Ir3Te8 (R-3); r²SCAN; total magnetic moment per formula unit: 0.00 μB